Computed values

## SnZn4Se5 (Imm2), +1% biaxial strain in the (001) plane
r2SCAN meta-GGA results
energy relative to the unstrained cell: 0.820 meV/atom
mean in-plane stress, positive in tension: 0.517 GPa

## Ga2Te2Se (Cc, No. 9)
HSE06 + SOC results
undoped conductivity over relaxation time (900 K): 0.00013 ×10¹⁸ per Ω m s

## olivine-type CaCoGeO4
r2SCAN+U results
mean electron effective mass: 0.42 m_e

## calcium metavanadate (C2/m, No. 12), H in an interstitial position (H_i)
HSE06 hybrid DFT results
transition level above valence band (+1/0): 2.59 eV
transition level below conduction band (+1/0): 1.92 eV